r²SCAN+SOC run on HfIr2Y (P4/mmm, No. 123) finished: unit-cell volume = 74.73 Å³, number of formula units Z = 1
r2SCAN run on MgScS2 (R-3m) finished: unit-cell volume (hexagonal axes) = 212.2 Å³, number of formula units Z = 3
PBEsol run on ZrTiN2 (R-3m) finished: unit-cell volume (hexagonal axes) = 126.6 Å³, number of atoms in the cell = 12
r2SCAN run on MnO (I-4m2, No. 119) finished: unit-cell volume = 51.00 Å³, number of formula units Z = 2, volume per atom = 12.75 Å³
PBEsol run on B4LaW (Cmmm, No. 65) finished: unit-cell volume = 271.7 Å³, number of formula units Z = 4
LDA run on CNbSiV (R3m, No. 160) finished: unit-cell volume (hexagonal axes) = 149.8 Å³, number of formula units Z = 3
r2SCAN run on CaCo2N2Sr (P4/mmm, No. 123) finished: unit-cell volume (6 atoms) = 97.62 Å³
HSE06 run on AuGaHf (F-43m, No. 216) finished: unit-cell volume = 240.1 Å³, number of formula units Z = 4
r²SCAN+D3(BJ) run on monoclinic benzene (C6H6) (P21/c, No. 14) (remark: doubtful: two programs disagree under rVV10) finished: unit-cell volume (24 atoms) = 219.7 Å³, volume per atom = 9.153 Å³
r²SCAN+rVV10 run on AsBa2PrS2 (I4/mmm, No. 139) finished: unit-cell volume (12 atoms) = 370.0 Å³
r²SCAN+rVV10 run on LaNbS6Sc2 (P21/c, No. 14) finished: unit-cell volume (Z = 8) = 1705 Å³, volume per atom = 21.31 Å³
r2SCAN run on Pb7Si (P-4m2) finished: unit-cell volume (Z = 1) = 310.2 Å³
PET-OMat-S (machine-learned potential) run on ThPtAl (P-62m) finished: unit-cell volume (9 atoms) = 194.5 Å³
HSE06 run on In3O2Y6 (I4/mmm, No. 139) finished: unit-cell volume (Z = 2) = 541.5 Å³
PBE run on CHf5O4 (R-3m, No. 166) finished: unit-cell volume (hexagonal axes, Z = 3) = 358.5 Å³
r2SCAN run on In5Ni2Sn (Amm2, No. 38) finished: unit-cell volume = 338.7 Å³, number of formula units Z = 2
r2SCAN run on TaW (Cmmm, No. 65) finished: unit-cell volume = 67.16 Å³, number of atoms in the cell = 4
PBE+D3(BJ) run on moncheite (PtTe2) finished: unit-cell volume = 71.96 Å³, number of atoms in the cell = 3
r²SCAN+rVV10 run on BrClMn (P2/m, No. 10) finished: unit-cell volume (6 atoms) = 147.5 Å³
vdW-DF-cx run on AsGa2InN2 (Imm2, No. 44) finished: unit-cell volume (Z = 2) = 197.6 Å³
PET-OMat-S (machine-learned potential) run on RhCu5Al2 (R-3m) finished: unit-cell volume (hexagonal axes) = 305.2 Å³, number of atoms in the cell = 24, volume per atom = 12.72 Å³
optB88-vdW run on AgPdPtS3 (C2/m, No. 12) finished: unit-cell volume = 450.6 Å³, number of atoms in the cell = 24, volume per atom = 18.77 Å³
LDA run on Hf2ZrO (Cc) finished: unit-cell volume (Z = 4) = 264.3 Å³
rigid-ion Morse (force field) run on Ge3O8Zr (P2/m, No. 10) finished: unit-cell volume (Z = 1) = 122.6 Å³
PBEsol run on LiS8 (C2, No. 5) finished: unit-cell volume = 368.8 Å³, number of atoms in the cell = 18
revPBE run on CInZr2 MAX phase (P63/mmc, No. 194) finished: unit-cell volume (Z = 2) = 150.4 Å³
PBEsol run on BeCu3O4 (P-43m, No. 215) finished: unit-cell volume (Z = 1) = 78.18 Å³, volume per atom = 9.773 Å³
PBEsol run on Zr3TiC2Pb2 (P3m1) finished: unit-cell volume = 139.5 Å³, number of formula units Z = 1, volume per atom = 17.44 Å³
LDA run on ordered Mg0.5Hg0.5Se (C2/c, No. 15) finished: unit-cell volume (16 atoms) = 357.5 Å³
r2SCAN run on InN3Sc2 (P-3m1, No. 164) finished: unit-cell volume (Z = 1) = 71.25 Å³, volume per atom = 11.87 Å³
MACE-MPA-0 (machine-learned potential) run on IrPt (P4/mmm, No. 123) finished: unit-cell volume = 29.82 Å³, number of formula units Z = 1
HSE06 run on AgCuIn2Se2Te2 (C2, No. 5) finished: unit-cell volume = 469.7 Å³, number of atoms in the cell = 16